| formula | space group | functional | bulk modulus [GPa] |
|---|---|---|---|
| Nb<sub>4</sub>Mn<sub>4</sub>Ni<sub>4</sub>Al<sub>3</sub>Ga | P-43m | MACE-MPA-0 (machine-learned potential) | 148 |